Compound & Symmetry & System & Theory & Remark & Result \\
\hline
BaAgIn2Sn & Imm2 & - & r2SCAN & - & ω$_p$ 3.77 eV; √⟨v_F²⟩ 7.52 ×10⁵ m/s; interconnect figure of merit ρλ 27.2 ×10⁻¹⁶ Ω m²; min. plasma freq. 2.89 eV; max. plasma freq. 4.40 eV; resistivity–mean free path product along the best axis 20.4 ×10⁻¹⁶ Ω m² \\
Rb5PTe & P4/mmm & - & r²SCAN+rVV10 & - & effective mass of holes in the a–b plane 0.83 m0; c-axis hole effective mass 1.9 m0 \\
CoCaN & #131 & - & r2SCAN & - & shear modulus G 59 GPa; Young modulus 151 GPa \\
Cu15Si4 & I-43d & at 300 K & r2SCAN & metallic, and in good metals electrons carry most of the heat; the lattice part leaves out scattering by electrons, so may be too high & phononic part of the thermal conductivity 1.3 W/(m·K); isotopically pure κ$_{ph}$ 1.3 W/(m·K); κ$_{lat}$ (grain size 100 nm) 1.1 W/(m·K); lattice contribution to the thermal diffusivity 0.39 mm²/s; volumetric heat capacity at constant volume 3.28 MJ/(m³ K); heat-capacity-weighted anharmonic linewidth-to-frequency ratio in percent 4.2 \\